DFT results

Within r2SCAN meta-GGA, LiTlCoS2 in Cccm is found to have a volume of the conventional unit cell of 412.6 Å³ and a number of formula units Z of 4.
Co3PdFe3 in R3 was studied in EAM (force field), where its volume of the unit cell (hexagonal axes) equals 250.7 Å³, its number of atoms in the cell equals 21 and its volume per atom equals 11.94 Å³.
CuAuGaAlTe4 in I-4 was studied in r2SCAN meta-GGA, where its conventional cell volume equals 458.6 Å³, its number of formula units Z equals 2 and its volume per atom equals 28.66 Å³.
Within DFT (PBE), CaGdAlO4 in Cmc21 is found to have a unit cell volume (Z = 4) of 328.4 Å³ and a volume per atom of 11.73 Å³.
SnGe3Si2N8 in Pm was studied in DFT (PBEsol), where its volume of the conventional unit cell equals 171.9 Å³ and its number of atoms in the cell equals 14.
TiZr2 in P6/mmm was studied in HSE06 hybrid DFT, where its unit cell volume (3 atoms) equals 62.00 Å³.
Within PET-OMat-S (machine-learned potential), Fe5BGe2 in I4/mcm is found to have a cell volume V of 361.3 Å³ and a number of atoms in the cell of 32.
NiCu in Pmma was studied in PET-OMat-S (machine-learned potential), where its unit cell volume equals 44.87 Å³, its number of formula units Z equals 2 and its volume per atom equals 11.22 Å³.
BaFe(SO4)2 in P-1 was studied in r²SCAN+U, where its conventional cell volume (Z = 1) equals 163.9 Å³ and its volume per atom equals 13.66 Å³.
Within DFT (PBEsol), La3Sc in Pm-3m is found to have a unit-cell volume (4 atoms) of 125.9 Å³.
TaSi4C5 in P3m1 was studied in GFN1-xTB (tight binding), where its unit cell volume equals 117.9 Å³, its number of formula units Z equals 1 and its volume per atom equals 11.79 Å³.
VSbO4 in I41/amd was studied in r²SCAN+rVV10, where its cell volume V equals 321.4 Å³ and its number of formula units Z equals 4.
gamma-ZrH was studied in DFT (PBE), where its volume of the unit cell (Z = 2) equals 52.06 Å³.
Within DFT (PBEsol), LuNi4Sn in F-43m is found to have a unit-cell volume (24 atoms) of 328.1 Å³.
In3Na2TiO6 in C2/m was studied in DFT (PBEsol), where its volume of the conventional unit cell (48 atoms) equals 731.5 Å³ and its volume per atom equals 15.24 Å³.
Pb3SnTe4 in P4/mmm was studied in DFT (PBEsol), where its cell volume (Z = 1) equals 267.4 Å³.
Sc2FeRh4AlB2 in P4/mbm was studied in r2SCAN meta-GGA, where its unit cell volume (Z = 2) equals 251.4 Å³ and its volume per atom equals 12.57 Å³.
MnRuRhGa in R3m was studied in r2SCAN meta-GGA, where its conventional cell volume (hexagonal axes) equals 161.5 Å³ and its number of formula units Z equals 3.
LaTi2O4 in Cmcm was studied in r2SCAN meta-GGA, where its cell volume (28 atoms) equals 327.6 Å³.
Within HSE06 hybrid DFT, Ga5N2PAs2 in R3m is found to have a unit cell volume (hexagonal axes) of 524.8 Å³ and a number of formula units Z of 3.
FeIn in P6/mmm was studied in HSE06 hybrid DFT, where its unit cell volume (Z = 3) equals 116.8 Å³ and its volume per atom equals 19.46 Å³.
LuAcCl6 in P3 was studied in r²SCAN+rVV10, where its unit-cell volume equals 213.6 Å³ and its number of formula units Z equals 1.
Within DFT (PBEsol), HP-clinoenstatite MgSiO3 is found to have a conventional cell volume (Z = 8) of 405.1 Å³ and a volume per atom of 10.13 Å³.
Within r²SCAN+rVV10, K2As2P in Fmmm is found to have a unit cell volume (Z = 8) of 1196 Å³ and a volume per atom of 29.90 Å³.
Within DFT (PBEsol), SnSi2Ge3 in P3m1 is found to have a unit cell volume of 141.9 Å³ and a number of formula units Z of 1.
Within MACE-MPA-0 (machine-learned potential), NaLi2P in R3m is found to have a unit cell volume (hexagonal axes, 12 atoms) of 235.8 Å³.
Within r²SCAN+U, CuCoTeO6 in Pc is found to have a unit-cell volume of 179.8 Å³ and a number of atoms in the cell of 18.
Within HSE06 hybrid DFT, BiGaO3 in Cm is found to have a unit-cell volume of 131.8 Å³, a number of atoms in the cell of 10 and a volume per atom of 13.18 Å³.
tetragonal CsTcO4 was studied in r2SCAN meta-GGA, where its unit cell volume (24 atoms) equals 510.7 Å³.
Ti2MnSeS5 in Cm was studied in rVV10, where its conventional cell volume (18 atoms) equals 353.9 Å³.
Within r2SCAN meta-GGA, Cs4NiPdSbP3 in Imm2 is found to have a conventional cell volume (40 atoms) of 1344 Å³.
LiSiBO4 in I-4 was studied in HSE06 hybrid DFT, where its cell volume V (14 atoms) equals 132.0 Å³ and its volume per atom equals 9.430 Å³.